SrCuP (P6₃/mmc), element: Cu; r2SCAN; average screening-induced shift of the copper 2p3/2 level: 0.40 eV